DFT results

| Crystal | Space group | System | Theory | Remark | Result |
|---|---|---|---|---|---|
| K2Ag2ZrS4 | C222 | - | DD-r²SCANH+SOC | - | calculated bandgap 3.61 eV |
| MnFeSi | P-62m | - | DFT (r2SCAN) | - | Mn 3d contribution to N(EF) in states per eV per Mn atom 0.30; Fe 3d contribution to N(EF) in states per eV per Fe atom 0.98; Si 3p contribution to N(EF) in states per eV per Si atom 0.16 |
| HfTi2Ni2Pd2As4 | Pm | - | DFT (r2SCAN) | - | ωp 0.96 eV; Fermi-surface rms average of vF 1.95 ×10⁵ m/s; ρ0λ product 110 ×10⁻¹⁶ Ω m²; minimum plasma energy ħω_p 0.77 eV; plasma frequency along the direction where it is highest 1.06 eV; ρ × λ (best axis) 84.7 ×10⁻¹⁶ Ω m² |
| TmFe2Si2 | I4/mmm | - | DFT (r2SCAN) | - | mean atoms-in-molecules (AIM) basin volume for Tm 14.5 Å3; mean atoms-in-molecules (AIM) basin volume for Fe 13.1 Å3; mean atoms-in-molecules (AIM) basin volume for Si 17.6 Å3 |
| AgCuZrSe3 | P2_1/m | - | DFT (r2SCAN) | - | minimum Cu–Se interatomic distance 2.38 angstrom; minimum Zr–Se interatomic distance 2.63 angstrom; minimum Ag–Se interatomic distance 2.77 angstrom |
| MnInO3 | P6_3cm | temperature: 300 K | r²SCAN+U | - | phonon thermal conductivity 5.9 W/(m K); lattice thermal conductivity κl in the absence of isotopic disorder 5.9 W/(m K); lattice thermal conductivity at a crystallite size of 100 nm 4.0 W/(m K); lattice thermal diffusivity (D_lat) 2.1 mm²/s; ρc_v 2.79 MJ/(m³ K); heat-capacity-weighted anharmonic linewidth (% of frequency) 2.8 |
| (001)-oriented Ta6RhPt5 surface | Immm | slab thickness = 5.9 Å | DFT (r2SCAN) | - | calculated bandgap 0.00 eV |
| CoAl5 | Pmma | - | DFT (r2SCAN) | - | lightness (L*) 83; a* 2; b* value -3; CIELAB chroma C* 3 |
| Y3InGe | Fmm2 | - | DFT (r2SCAN) | - | net spin moment 0.06 Bohr magnetons per atom |
| Ag5Al2 | Immm | - | DFT (r2SCAN) | - | hyperbolic bandwidth 0.00 eV; average interband ε₂ between 800 and 2500 nm 42 |
| Zn2SnSe4 | P-42m | - | AM05 | doubtful: the gap is so narrow that the bands may be inverted | me* 0.08 mₑ |
| LiPbF3 | R3c | - | DFT (r2SCAN) | - | energy above the ground-state hull 10 meV/atom; cohesive energy (E_coh) 4.20 eV per atom; crystallographic density Dx 7.34 g/cc; formation energy with SOC -2.718 eV per atom |